Formula, Space group, Method, Average LO phonon energy [meV]
AgBaAs, "P6₃/mmc, #194", r2SCAN+rVV10 and r2SCAN, 18